InSb2Te4 [R-3m] by r2SCAN → unit cell volume (hexagonal axes, Z = 3) 689.4 Å³, volume per atom 32.83 Å³
B1 InN by PW91 → unit cell volume (8 atoms) 106.5 Å³, volume per atom 13.32 Å³
trigonal WTa₂ [No. 164] by EAM (force field) → cell volume 51.61 Å³, number of formula units Z 1
marcasite-type MnSb₂ by r2SCAN → unit cell volume 145.9 Å³, number of atoms in the cell 6, volume per atom 24.31 Å³